Calculated properties

DFT-HSE06 gives Nb₂AsS₁₀ (space group P2₁2₁2) (remark: or more) a largest principal hole effective mass (HSE06) of 50 m₀.